Calculated properties

* Pd3InSn2 in P63/mmc: DFT-r2SCAN (remark: doubtful) energy relative to the P6/mmm ordering with 60% unlike pairs 58.12 meV/atom